Calculated properties

formula; symmetry; functional; remark; result
In4Sn2SeS; I-4; DFT (r2SCAN); -; "unit-cell volume (16 atoms) 513.4 Å³; volume per atom 32.09 Å³"
wurtzite BeTe; P63mc; SevenNet-0 (machine-learned potential); -; "conventional cell volume 91.19 Å³; number of formula units Z 2"
FeCo2; P-3m1; DFT (r2SCAN); -; "volume of the conventional unit cell 67.57 Å³; number of formula units Z 2"
InO; P41212; DFT (PBEsol); -; unit-cell volume (Z = 8) 349.7 Å³
HfTi2Mo; Immm; DFT (PBEsol); -; unit cell volume (Z = 2) 138.8 Å³
Cu2NF; P-4m2; revPBE+D3; -; cell volume V (4 atoms) 46.93 Å³
HfTa2Pt2S10; C2/m; r2SCAN+D3(BJ); -; "volume of the conventional unit cell 602.1 Å³; number of formula units Z 2"
Tl2Ga2Se3S; Fmm2; PET-MAD-S 1.6 (machine-learned potential); -; "cell volume V 832.1 Å³; number of atoms in the cell 32"
Sc2Au2Zn3; C2/m; DFT (r2SCAN); -; "cell volume V (Z = 2) 246.4 Å³; volume per atom 17.60 Å³"
Na4Y2ScInSe8; C2/m; PET-OMat-S (machine-learned potential); -; "cell volume (Z = 2) 806.8 Å³; volume per atom 25.21 Å³"
KBa2RuNb2O9; P63/mmc; DFT (r2SCAN); -; cell volume (60 atoms) 801.6 Å³
LaYBi; Fmmm; DFT (r2SCAN); -; "cell volume (24 atoms) 744.7 Å³; volume per atom 31.03 Å³"
Cr2AsPS8; Cm; DFT (LDA); -; unit-cell volume (24 atoms) 455.8 Å³
ZnAl2O4 spinel; Fd-3m; HSE06+D3; -; "unit cell volume (Z = 8) 516.3 Å³; volume per atom 9.220 Å³"
Ag3AuIn4N4I4; C2; DFT (PBEsol); -; cell volume V (32 atoms) 765.4 Å³
Y2ScInN4; R3m; DFT (PBEsol); -; unit cell volume (hexagonal axes, 24 atoms) 313.6 Å³
DyMoC2; Pnma; DFT (r2SCAN); -; "unit cell volume 207.2 Å³; number of formula units Z 4"
Ba2FeSbO6; P3m1; DFT (r2SCAN); -; "volume of the conventional unit cell 418.2 Å³; number of atoms in the cell 30; volume per atom 13.94 Å³"
BaGe6; Cmcm; DFT (r2SCAN); -; "unit cell volume 646.5 Å³; number of formula units Z 4"
Sn2ZrTiO6; P4mm; DFT (PBEsol); -; "volume of the conventional unit cell 133.8 Å³; number of formula units Z 1; volume per atom 13.38 Å³"
Ag2CdIn2S5; P21; DFT (r2SCAN); -; "volume of the conventional unit cell 496.6 Å³; number of atoms in the cell 20"
TaNbS4; Pc; r2SCAN+D3(BJ); -; "conventional cell volume 233.0 Å³; number of formula units Z 2"
MgRh2P; Fm-3m; DFT (r2SCAN); -; "cell volume (16 atoms) 214.6 Å³; volume per atom 13.41 Å³"
ScTiP2; R-3m; DFT (r2SCAN); -; "cell volume V (hexagonal axes, Z = 3) 203.5 Å³; volume per atom 16.96 Å³"
Ag6Cu; C2/m; DFT (PBEsol); -; "unit-cell volume (14 atoms) 223.1 Å³; volume per atom 15.93 Å³"
Ru3CuAl8; Immm; MACE-MPA-0 (machine-learned potential); -; "cell volume V 334.1 Å³; number of formula units Z 2"
ZrTi2O; Cmmm; DFT (PBE); -; "conventional cell volume 242.8 Å³; number of atoms in the cell 16"
Sn3O5; Pbca; r2SCAN+rVV10; -; "volume of the conventional unit cell 887.0 Å³; number of formula units Z 8"
CsCl-type HoRh; -; OFR2; -; "volume of the unit cell 38.10 Å³; number of atoms in the cell 2"
Ca2AuZn3; R-3m; TPSS; -; "unit-cell volume (hexagonal axes) 355.1 Å³; number of atoms in the cell 18; volume per atom 19.73 Å³"
ZnMoS4; P2/c; SCAN+rVV10; doubtful: the cell isn't fully relaxed; "unit-cell volume (Z = 2) 244.6 Å³; volume per atom 20.38 Å³"
CsRbScInO4; P2/m; r2SCAN+D3(BJ); -; volume of the unit cell (Z = 1) 125.8 Å³